At the r2SCAN meta-GGA level, tetragonal Nb3Ru in P4/mmm shows a computed VBM–CBM gap of 0.00 eV. At the GW (G0W0@PBE) level, monoclinic Al4SbPAs2 in Pm shows a computed VBM–CBM gap of 1.52 eV.